DFT results

compound; space group; case; functional; magnetic moment [μB/atom]
MnCo₃Ge₂O₈; Imma; -; PBE+U; 0.14
Cu₃(PO₄)₂; P2₁/c; -; r²SCAN+U; 0.08
Fe4NiPt; Pmmm; -; DFT (r2SCAN); 2.17
Mo5Ge3; P63/mcm; -; DFT (r2SCAN); 0.10
SrY₃(BO₃)₄; R32; -; DFT (r2SCAN); 0.05
MnP-type RuAs; -; -; DFT (r2SCAN); 0.00
AgCuCdSiTe₄; I-4; -; DFT (r2SCAN); 0.00
U3O8; Cmmm; +1.5% biaxial strain in the (010) plane; DFT (PBEsol); 0.18